strained cells' levels (r²SCAN, without spin-orbit coupling) run on Se5S (P2/c), temperature: 600, bands: hse06, carriers: holes, doping: 19 finished: deformation potential constant for holes = 1.0 eV
strained cells' levels (r²SCAN, without spin-orbit coupling) run on Cu2SiS3 (Cmc21, orthorhombic) finished: deformation potential constant for holes = 1.8 eV